First-principles data

HSE06 with spin–orbit coupling gives free holes in ordered ZnTe0.25Se0.75 (P-43m) a thermoelectric power at 600 K and a carrier density of 1e+18 cm⁻³ of 579 uV/K, a thermoelectric power at 600 K and a carrier density of 1e+19 cm⁻³ of 382 uV/K, a thermoelectric power at 600 K and a carrier density of 1e+20 cm⁻³ of 196 uV/K and a thermoelectric power at 600 K and a carrier density of 1e+21 cm⁻³ of 74 uV/K.
r²SCAN with spin–orbit coupling predicts that n-type carriers in Mg2Nb2O7 (P-1) (remark: The electrons are so heavy that they may hop rather than move in bands, which the calculation assumes) has a thermoelectric power at 600 K and a carrier density of 1e+18 cm⁻³ of -771 uV/K, a thermoelectric power at 600 K and a carrier density of 1e+19 cm⁻³ of -573 uV/K, a thermoelectric power at 600 K and a carrier density of 1e+20 cm⁻³ of -374 uV/K and a thermoelectric power at 600 K and a carrier density of 1e+21 cm⁻³ of -177 uV/K.
HSE06 with spin–orbit coupling gives free holes in Bi2GeSe4 (R-3m) a thermoelectric power at 600 K and a carrier density of 1e+18 cm⁻³ of 340 uV/K, a thermoelectric power at 600 K and a carrier density of 1e+19 cm⁻³ of 366 uV/K, a thermoelectric power at 600 K and a carrier density of 1e+20 cm⁻³ of 234 uV/K and a thermoelectric power at 600 K and a carrier density of 1e+21 cm⁻³ of 112 uV/K.
r²SCAN with spin–orbit coupling predicts that free holes in Sr6CaZr(BO3)6 (R-3) (remark: The holes are so heavy that they may hop rather than move in bands, which the calculation assumes) has a thermoelectric power at 600 K and a carrier density of 1e+18 cm⁻³ of 812 uV/K, a thermoelectric power at 600 K and a carrier density of 1e+19 cm⁻³ of 614 uV/K, a thermoelectric power at 600 K and a carrier density of 1e+20 cm⁻³ of 415 uV/K and a thermoelectric power at 600 K and a carrier density of 1e+21 cm⁻³ of 216 uV/K.
r²SCAN with spin–orbit coupling gives n-type carriers in holmium tetraboride (HoB4) (P4/mbm) (remark: The undoped crystal's own electrons and holes change the coefficient by 10 μV/K or more up to 10²¹ per cm³ at 300 K, up to 10²¹ at 600 K and up to 10²¹ at 900 K, and the second set's often at heavier doping and lower temperature too. Those values, of which some even have their sign reversed, hang on the overlap, and on giving electrons and holes the same relaxation time. r2SCAN can close a real gap) a thermoelectric power at 600 K and a carrier density of 1e+18 cm⁻³ of 2 uV/K, a thermoelectric power at 600 K and a carrier density of 1e+19 cm⁻³ of 2 uV/K, a thermoelectric power at 600 K and a carrier density of 1e+20 cm⁻³ of 1 uV/K and a thermoelectric power at 600 K and a carrier density of 1e+21 cm⁻³ of -6 uV/K.
HSE06 with spin–orbit coupling gives n-type carriers in YInSeS (P-6m2) a thermoelectric power at 600 K and a carrier density of 1e+18 cm⁻³ of -629 uV/K, a thermoelectric power at 600 K and a carrier density of 1e+19 cm⁻³ of -434 uV/K, a thermoelectric power at 600 K and a carrier density of 1e+20 cm⁻³ of -258 uV/K and a thermoelectric power at 600 K and a carrier density of 1e+21 cm⁻³ of -110 uV/K.
r²SCAN with spin–orbit coupling predicts that free holes in vacancy-ordered double perovskite cesium hexachloroplatinate (remark: The holes are so heavy that they may hop rather than move in bands, which the calculation assumes) has a thermoelectric power at 600 K and a carrier density of 1e+18 cm⁻³ of 766 uV/K, a thermoelectric power at 600 K and a carrier density of 1e+19 cm⁻³ of 567 uV/K, a thermoelectric power at 600 K and a carrier density of 1e+20 cm⁻³ of 368 uV/K and a thermoelectric power at 600 K and a carrier density of 1e+21 cm⁻³ of 162 uV/K.
r²SCAN with spin–orbit coupling gives n-type carriers in baddeleyite (zirconia) a thermoelectric power at 600 K and a carrier density of 1e+18 cm⁻³ of -708 uV/K, a thermoelectric power at 600 K and a carrier density of 1e+19 cm⁻³ of -510 uV/K, a thermoelectric power at 600 K and a carrier density of 1e+20 cm⁻³ of -314 uV/K and a thermoelectric power at 600 K and a carrier density of 1e+21 cm⁻³ of -136 uV/K.
r²SCAN with spin–orbit coupling gives free holes in InSbS3 (Pnma) a thermoelectric power at 600 K and a carrier density of 1e+18 cm⁻³ of 760 uV/K, a thermoelectric power at 600 K and a carrier density of 1e+19 cm⁻³ of 562 uV/K, a thermoelectric power at 600 K and a carrier density of 1e+20 cm⁻³ of 364 uV/K and a thermoelectric power at 600 K and a carrier density of 1e+21 cm⁻³ of 169 uV/K.
r²SCAN with spin–orbit coupling gives free holes in barium hydroxide iodide (Ba(OH)I) (Pnma) a thermoelectric power at 600 K and a carrier density of 1e+18 cm⁻³ of 691 uV/K, a thermoelectric power at 600 K and a carrier density of 1e+19 cm⁻³ of 494 uV/K, a thermoelectric power at 600 K and a carrier density of 1e+20 cm⁻³ of 305 uV/K and a thermoelectric power at 600 K and a carrier density of 1e+21 cm⁻³ of 151 uV/K.
r²SCAN with spin–orbit coupling predicts that holes in BaGe2P2 (P42mc) (remark: The undoped crystal's own electrons and holes change the coefficient by 10 μV/K or more up to 10¹⁸ per cm³ at 900 K, and the second set's often at heavier doping and lower temperature too. Those values hang on the gap, and on giving electrons and holes the same relaxation time. r2SCAN usually makes a gap too narrow. HSE06 gives these bands a gap of 1.25 eV) has a thermoelectric power at 600 K and a carrier density of 1e+18 cm⁻³ of 458 uV/K, a thermoelectric power at 600 K and a carrier density of 1e+19 cm⁻³ of 266 uV/K, a thermoelectric power at 600 K and a carrier density of 1e+20 cm⁻³ of 112 uV/K and a thermoelectric power at 600 K and a carrier density of 1e+21 cm⁻³ of 69 uV/K.
HSE06 with spin–orbit coupling gives n-type carriers in Ga2SeS2 (Imm2) a thermoelectric power at 600 K and a carrier density of 1e+18 cm⁻³ of -406 uV/K, a thermoelectric power at 600 K and a carrier density of 1e+19 cm⁻³ of -219 uV/K and a thermoelectric power at 600 K and a carrier density of 1e+20 cm⁻³ of -103 uV/K.
r²SCAN with spin–orbit coupling gives n-type carriers in orthorhombic cesium lead bromide (Pnma) a thermoelectric power at 600 K and a carrier density of 1e+18 cm⁻³ of -628 uV/K, a thermoelectric power at 600 K and a carrier density of 1e+19 cm⁻³ of -430 uV/K, a thermoelectric power at 600 K and a carrier density of 1e+20 cm⁻³ of -234 uV/K and a thermoelectric power at 600 K and a carrier density of 1e+21 cm⁻³ of -67 uV/K.